DFT results

r²SCAN run on LuWO4Cl (P-1), (010) surface, ending in Cl over O, from the bulk band edges finished: E_vac − E_CBM = 4.60 eV
HSE run on (101) tetragonal GaAgS2 surface, outermost layer S, subsurface Ga, from the bulk band edges finished: E_vac − E_CBM = 4.35 eV
HSE06+D3 run on orthorhombic SiAs2, nanosheet, 1 layer finished: E_vac − E_CBM = 3.64 eV
r²SCAN run on La4O4Se3 (Amm2), (010) surface, ending in Se (out of La4O4Se3) over La4O4Se (out of La4O4Se3) and La4O4Se3, from the bulk band edges finished: E_vac − E_CBM = 3.23 eV